{"compound": "MnCo2ZnN", "space_group": "P4/mmm", "method": "r2SCAN with spin–orbit coupling", "spin magnetisation [T]": 1.24}
{"compound": "NbVPt6", "space_group": "P4/mmm", "method": "r2SCAN with spin–orbit coupling", "spin magnetisation [T]": 0.20}
{"compound": "Fe4Co", "space_group": "C2/m", "method": "r2SCAN with spin–orbit coupling", "spin magnetisation [T]": 2.50}
{"compound": "Fe4Rh3Ir", "space_group": "Pmmm", "method": "r2SCAN with spin–orbit coupling", "spin magnetisation [T]": 1.92}
{"compound": "LaZr2Fe9", "space_group": "R-3m", "method": "r2SCAN with spin–orbit coupling", "spin magnetisation [T]": 1.19}
{"compound": "Ca3V2O3S4", "space_group": "P63", "method": "r2SCAN with spin–orbit coupling", "spin magnetisation [T]": 0.11}
{"compound": "Sr3MnN3", "space_group": "P63/m", "method": "r2SCAN with spin–orbit coupling", "spin magnetisation [T]": 0.18}
{"compound": "SrCo4B4", "space_group": "P42/n", "method": "r2SCAN with spin–orbit coupling", "spin magnetisation [T]": 0.25}
{"compound": "TiNi7", "space_group": "P-6m2", "method": "r2SCAN with spin–orbit coupling", "spin magnetisation [T]": 0.33}
{"compound": "Fe6NiPd5", "space_group": "Immm", "method": "r2SCAN with spin–orbit coupling", "spin magnetisation [T]": 1.53}
{"compound": "Pd14PtAg", "space_group": "Amm2", "method": "r2SCAN with spin–orbit coupling", "spin magnetisation [T]": 0.27}
{"compound": "Fe2Ni7", "space_group": "P-31m", "method": "r2SCAN with spin–orbit coupling", "spin magnetisation [T]": 1.28}
{"compound": "FeCo3", "space_group": "Pnma", "method": "r2SCAN with spin–orbit coupling", "spin magnetisation [T]": 2.14}
{"compound": "CoRuP", "space_group": "Pnma", "method": "r2SCAN with spin–orbit coupling", "spin magnetisation [T]": 0.56}
{"compound": "ZrMn2Ga5", "space_group": "I4/mmm", "method": "r2SCAN with spin–orbit coupling", "spin magnetisation [T]": 0.58}
{"compound": "Ni2RhPd", "space_group": "P4/mmm", "method": "r2SCAN with spin–orbit coupling", "spin magnetisation [T]": 0.71}